DFT results

At the r2SCAN+U level, Tc$_2$NiTlO$_8$ (C2/m) shows a states at Fermi level with spin-orbit coupling of 0.33 per eV per atom.